Computed values

crystal  space group  method  remark  result
B$_{7}$N$_{5}$  C2/m  r²SCAN  -  magnetic moment per formula unit 0.00 μB
OsRhAl$_{2}$  P4/mmm  r²SCAN  -  magnetic moment per formula unit 0.00 μB
Zr2V3Sb  P63/mmc  PBE  -  total magnetic moment 0.00 μB per formula unit
CdMnP  P4/nmm  r²SCAN  another spin order may be lower  magnetic moment 3.82 μB per formula unit